First-principles data

With MACE-MPA-0 (machine-learned potential), we obtain for KAlHf2O6 (space group P4/mmm) a volume of the conventional unit cell (10 atoms) of 137.9 Å³ and a volume per atom of 13.79 Å³.
With DFT-PBEsol, we obtain for Cs2ThIBr5 (space group Cm) a volume of the conventional unit cell of 707.8 Å³ and a number of atoms in the cell of 18.
Calculations on CaPbPt3O8 (space group R3m) with DFT-PBE yield a volume of the conventional unit cell (hexagonal axes, 39 atoms) of 558.0 Å³ and a volume per atom of 14.31 Å³.
Calculations on Sc2MoO6 (space group I-42m) with DFT-r2SCAN yield a volume of the conventional unit cell of 219.7 Å³ and a number of formula units Z of 2.
Calculations on W5Si3 (space group I4/mcm) with DFT-r2SCAN yield a volume of the conventional unit cell (Z = 4) of 457.0 Å³.
Calculations on IrIn6 (space group P4/mmm) with DFT-PBEsol yield a volume of the conventional unit cell of 164.9 Å³ and a number of formula units Z of 1.
With PET-OMAD-S (machine-learned potential), we obtain for Hf (space group Cmcm) a volume of the conventional unit cell of 86.86 Å³ and a number of atoms in the cell of 4.
Calculations on Mg3Ga (space group P-6m2) with DFT-PBEsol yield a volume of the conventional unit cell of 83.06 Å³ and a number of atoms in the cell of 4.